At the GGA-PBE level, Ta3C2N in R-3m shows a volume of the unit cell (hexagonal axes) of 198.7 Å³ and a number of formula units Z of 3.
At the MACE-MPA-0 (machine-learned potential) level, NiIrFeV in Pmmm shows a volume of the unit cell of 49.71 Å³ and a number of atoms in the cell of 4.
At the GGA-PBEsol level, pseudobrookite Ti2MgO5 shows a volume of the unit cell of 362.0 Å³ and a number of formula units Z of 4.
At the DFT-LDA level, SnO in Fm-3m shows a volume of the unit cell of 125.7 Å³ and a number of formula units Z of 4.
According to r²SCAN, As2O in Pmmn has a volume of the unit cell of 135.2 Å³, a number of formula units Z of 2 and a volume per atom of 22.53 Å³.
At the r2SCAN0 level, Hg3ZnSTe3 in R3m shows a volume of the unit cell (hexagonal axes) of 732.9 Å³ and a number of atoms in the cell of 24.
According to DFT-LDA, MoReP2Cl2 in P-6m2 has a volume of the unit cell of 96.33 Å³ and a number of atoms in the cell of 6.
According to GGA-PBEsol, GeSi6 in R3m has a volume of the unit cell (hexagonal axes, Z = 6) of 856.5 Å³ and a volume per atom of 20.39 Å³.